Simulation summary

| Compound | Symmetry | Case | observed | Theory | Remark | Result |
|---|---|---|---|---|---|---|
| ZrCoGe | P-62m | - | - | r2SCAN meta-GGA | - | ρ 7.88 g/cm3; energy relative to the most stable decomposition products 12 meV per atom; cohesive energy (E_coh) 5.44 eV atom⁻¹; density of states at the Fermi level 0.37 per eV per atom |
| NiZrBr6 | P-31m, no. 162 | - | - | r2SCAN+U+rVV10 | - | hole effective mass m_h* in the (001) plane 1.8 m_e; m*_h,∥c 2.2 m_e |
| infinite-layer CaCuO2 | - | (100) in-plane biaxial strain of +3% | unstrained CaCuO2 (tetragonal, P4/mmm): a = 3.85, c = 3.16 Å | r2SCAN meta-GGA | - | lattice constant c 3.259 angstrom; ρ 4.642 g/cm3; average nearest-neighbour interatomic distance 2.059 angstrom; shortest Cu nearest-neighbour distance 1.885 angstrom; distance from Cu to its farthest first-shell neighbor 1.974 angstrom; (100) out-of-plane strain -1.645 % |
| La3YO6 | R-3, no. 148 | - | - | HSE06 hybrid DFT | - | calculated E_gap 5.4 eV |
| Zr4SiC3 | P63/mmc | (10-10) surface, ending in Si (out of Zr2SiC2) over 2 Zr (out of Zr4C2), 2 C (out of Zr2SiC2), Zr2Si (out of Zr2SiC2), Zr2C2 (out of Zr4C2), Zr2C2 (out of Zr2SiC2) and Zr2SiC2 | - | r2SCAN meta-GGA | - | work function 3.3 eV |
| Y2Ni2Au | P4/mbm | - | - | r2SCAN meta-GGA | - | shortest Ni–Ni distance 2.36 angstrom; distance between the nearest yttrium and nickel atoms 2.75 angstrom; distance between the nearest nickel and gold atoms 2.86 angstrom |
| Ca2AgZn4Si3 | P-4m2, no. 115 | - | - | r2SCAN meta-GGA | - | average QTAIM atomic volume of Ca 13.9 Å³; average QTAIM atomic volume of Ag 21.1 Å³; average QTAIM atomic volume of Zn 16.3 Å³; average QTAIM atomic volume of Si 22.6 Å³ |
| schmitterite (uranyl tellurite) | - | - | - | r2SCAN+rVV10 | has imaginary modes | frequency of the highest phonon mode 966 1/cm; maximum longitudinal phonon frequency at the Gamma point 966 1/cm |
| Ti2FeIr2CuAl2 | P-4m2 | - | - | r2SCAN meta-GGA | - | copper 3d occupation number per atom 9.7; occupied Cu 3d band centre relative to E_F -3.64 eV; aluminum 3p occupation number per atom 2.6; occupied Al 3p band centre relative to E_F -3.88 eV |
| AgAu6Zn2 | C2/m, no. 12 | - | - | r2SCAN meta-GGA | - | ħω_p 7.73 eV; square root of the mean-square Fermi velocity 12.1 ×10⁵ m/s; interconnect figure of merit ρλ 10.3 ×10⁻¹⁶ Ω m²; lowest free-carrier plasma energy 6.94 eV; maximum plasma frequency 8.18 eV; resistivity–mean free path product along the best axis 9.28 ×10⁻¹⁶ Ω m² |
| V3Ag | Cmmm | - | - | SevenNet-l3i5 (machine-learned potential) | - | K_0 142 GPa |
| MoSTe/phosphorene vdW heterojunction | - | - | - | r2SCAN+rVV10 with HSE06 band edges | this method failed a lab check: barrier for holes | VBO (bottom layer relative to the top layer) -0.575 eV |
| TiNb2Mn3 | P4/mmm, no. 123 | - | - | r2SCAN meta-GGA | - | E_form 0.0 eV atom⁻¹ |
| Ti3V3Ge5 | C2/m, no. 12 | (20-1) surface | - | r2SCAN meta-GGA | - | work function 4.9 eV |
| La4IrAu | P21/m, no. 11 | - | - | r2SCAN meta-GGA | - | ħω_p 2.80 eV; square root of the mean-square Fermi velocity 2.87 ×10⁵ m/s; interconnect figure of merit ρλ 19.7 ×10⁻¹⁶ Ω m²; lowest free-carrier plasma energy 2.54 eV; maximum plasma frequency 3.10 eV; resistivity–mean free path product along the best axis 16.4 ×10⁻¹⁶ Ω m² |
| Li5BSe4 | Pmmn, no. 59 | - | - | r2SCAN meta-GGA | - | electron density-of-states effective mass 1.1 m_e; effective density of states in the conduction band at 300 K 3e+19 cm⁻³; splitting between the lowest and second-lowest conduction bands 0.25 eV; m_h* 1.3 m_e; m*_DOS,h 3.8 m_e; 300 K effective density of valence-band states N_V 1.9e+20 cm⁻³ |
| SrLaO4 | Cm | - | - | TM | doubtful: it includes the strain energy of another functional's geometry | E_form -2.4 eV atom⁻¹ |
| NaFeTiTe3 | P-1 | - | - | r2SCAN meta-GGA | - | MFA critical temperature T_c 1020 K |
| Sr2ZnAl | Amm2, no. 38 | - | - | r2SCAN meta-GGA | - | modulus of elasticity in shear 16.6 GPa; modulus of elasticity 41.7 GPa; Poisson coefficient 0.26; ρ 3.43 g/cm3; B 28.7 GPa; universal elastic anisotropy (A_U) 1.0 |
| CdZn2O3 | P3m1, no. 156 | (10-10) in-plane biaxial strain of +0.75% | - | r2SCAN meta-GGA | - | energy difference ΔE with respect to the unstrained lattice 0.729 meV per atom; avg. in-plane stress (+ = tension) 1.205 GPa |
| MoMnNi2 | I4/mmm, no. 139 | - | - | DFT (PBEsol) | - | net magnetization 0.5 μB per atom |
| ErPS | Pnma, no. 62 | (100) surface, P-terminated, with ErS beneath, from the bulk band edges | - | HSE06 hybrid DFT | 4f levels left out | surface electron affinity (EA) 4.0 eV |
| Sr3In8Sn3 | Immm, no. 71 | - | - | r2SCAN meta-GGA | - | unscreened free-carrier plasma energy ħω_p 3.67 eV; lowest principal unscreened plasma frequency 3.14 eV; lowest bulk plasmon energy 11.23 eV; plasmonic quality factor −ε_1/ε_2 at 633 nm 0.32; fraction of incident sunlight absorbed by an opaque specimen 31 %; visible light transmission (VLT) through a 10 nm film 16 % |
| Fm-3m NiSi2(111) on R-3m LiRhO2(0001), fit 2 | - | - | - | r2SCAN+rVV10 | - | minimum distance across the interface d_min 2.66 angstrom; potential step due to the interface dipole 2.19 eV |